Simulation summary

formula; symmetry; case; experimental value; functional; remark; result
AlGeSe; R-3m; -; -; r²SCAN+rVV10; -; "average second-order on-site IFC of Al atoms 151 N/m; average second-order on-site IFC of Ge atoms 211 N/m; average second-order on-site IFC of Se atoms 119 N/m"
ferroelectric orthorhombic HfO2; -; interstitial C atom (C_i); -; r²SCAN with HSE06 band edges; -; "zero-phonon line for hole capture in charge state +1 3.06 eV; d_FC (hole capture, initial charge state +1) 1.57 eV; average vibrational quantum for hole capture by a center of charge +1 77 meV; lower limit of the Huang-Rhys parameter for hole capture at q = +1 20.3; classical activation barrier to radiationless hole capture at a centre of charge +1 0.35 eV; E_em (radiative h⁺ capture, initial charge +1) 1.49 eV"
CrRu3Si2; P4/mmm; -; -; DFT-r2SCAN; -; maximum spin moment within an atomic sphere 2.65 Bohr magnetons
Ga3RhY2; P6_3/mmc; -; -; DFT-r2SCAN; -; "absorption cross section per particle volume (C_abs/V) for a small sphere immersed in water, 400 to 700 nm 12 μm²/μm³; absorption cross section per particle volume (C_abs/V) for a small sphere immersed in water, 700 to 1350 nm 4.8 μm²/μm³"
TiCrBiO6; P4_2nm; -; -; r²SCAN+SOC; -; "μ_orb of Cr (spins ∥ c) -0.029 Bohr magnetons; local orbital moment on Cr for spin quantisation along the a axis -0.030 Bohr magnetons"
ZnSr2SbN; P2_1/m; -; -; DFT-HSE06; -; "optical permittivity ε_opt 7.69; optical index n 2.77; refractive index anisotropy (Δn) 0.480; reflectivity below the band gap 0.221; electronic contribution to the polarizability 20.3 Å³ per formula unit"
Ga3In2As3S3; Pmm2; -; -; r²SCAN+SOC; -; σ/τ (undoped, 900 K) 0.0026 ×10¹⁸ per Ω m s
LuSBr; Pmmn; -; density 5.67 g/cm³ (FeOCl type, X-ray density); r²SCAN+rVV10; -; "shear modulus of elasticity 20.4 GPa; modulus of elasticity 49.0 GPa; Poisson coefficient 0.20; density ρ 5.77 g/cc; modulus of hydrostatic compression 18.3 GPa; universal anisotropy index A^U 3.3"
Zn3CuY3; C2/m; -; -; DFT-r2SCAN; -; "R(450 nm) 47 %; R(550 nm) 57 %; R(633 nm) 60 %; R(650 nm) 60 %"
WAcTmO6; P312; -; -; DFT-r2SCAN; -; "electron density-of-states effective mass 2.3 m₀; effective density of states in the conduction band at 300 K 8.5e+19 cm⁻³; E_CB2 − E_CB1 0.26 eV"
Y8P3Se4S; R-3m; -; -; DFT-r2SCAN; -; bulk elastic modulus 85 GPa
MgPtGe; F-43m; -; -; DFT-r2SCAN; -; calculated band gap 0.00 eV
InGeTe; R-3m; on the lattice of InSnTe; -; r²SCAN+rVV10; -; lowest zone-centre optic mode frequency (negative when imaginary) 29.62 cm⁻¹
Sn4Ir2Sr3; C2/m; -; -; DFT-r2SCAN; -; bulk elastic modulus 56 GPa
CaRu2Zn2B; P4/mmm; -; -; r²SCAN+SOC; -; density of electronic states g(E) within roughly 0.4 eV on either side of the Fermi level 0.591 states/eV per atom
V2Ca2BaO8; R-3; (01-15)-oriented surface, terminated by O over O and O, from the bulk band edges; -; DFT-HSE06; -; surface ionization potential 8.22 eV
HfGeTe4; Cmc2_1; -; -; r²SCAN+SOC; The undoped crystal's own electrons and holes change the coefficient by 10 μV/K or more up to 10¹⁸ per cm³ at 600 K and up to 10¹⁹ at 900 K, and the second set's often at heavier doping and lower temperature too. Those values hang on the gap, and on giving electrons and holes the same relaxation time. r2SCAN usually makes a gap too narrow. HSE06 gives these bands a gap of 0.64 eV; "Seebeck coefficient S_c of the undoped material at 300 K 204 uV/K; Seebeck coefficient S_c of the undoped material at 600 K 97 uV/K"
In2MgN; P6_3/mmc; -; -; DFT-r2SCAN; doubtful; density of electronic states g(E) within roughly 0.2 eV on either side of the Fermi level 0.211 states/eV per atom
Cd2SSe; Pmmn; -; -; rMS-RPBEl; -; density of electronic states g(E) within roughly 0.2 eV on either side of the Fermi level 0.120 states/eV per atom
Pr5As2O10Cl; C2/m; -; -; DFT-HSE06; -; "optical permittivity ε_opt 3.89; optical index n 1.97; refractive index anisotropy (Δn) 0.085; reflectivity below the band gap 0.107; electronic contribution to the polarizability 34.6 Å³ per formula unit"
zinc-blende ZnS; -; O_i diffusion, neutral charge state; -; DFT-HSE06; this method missed its lab check; migration energy for three-dimensional diffusion 1.69 eV
δ1-ZnLiPO4; -; p-type conduction; -; HSE06+SOC; -; "thermoelectric power (TEP) at 300 K with doping of 1e+18 per cubic centimetre 728 uV/K; thermoelectric power (TEP) at 300 K with doping of 1e+19 per cubic centimetre 530 uV/K; thermoelectric power (TEP) at 300 K with doping of 1e+20 per cubic centimetre 333 uV/K; thermoelectric power (TEP) at 300 K with doping of 1e+21 per cubic centimetre 151 uV/K"
Ga2GeTe; I-42d; Ge antisite on the Te site (Ge_Te), under the most favorable growth conditions for the defect; -; r²SCAN+rVV10 with HSE06 band edges; further charges may be stable; "formation energy in the -1 charge state with the Fermi level at the valence band maximum 1.20 eV; formation energy in the -2 charge state with the Fermi level at the valence band maximum 1.33 eV"
PbBaGeO4; P2_12_12_1; for T = 600 K; -; DFT-r2SCAN; -; "single-grain lattice thermal conductivity κ_l (a axis, 100 nm grain) 0.72 W/m·K; κ_L along b in a single 100 nm grain 0.66 W/m·K; single-grain lattice thermal conductivity κ_l (c axis, 100 nm grain) 0.82 W/m·K"